First-principles data

Q: What does at 0 K, r²SCAN give for Hg2AgBS4 (Pmn21, no. 31)?
A: The largest component of the clamped Pockels tensor is 10.45 pm/V, the n³r^S/ε in the optimum orientation (ε ∥ applied field) is 12.87 pm/V and the maximum clamped electro-optic figure of merit n³r is 246.4 pm/V.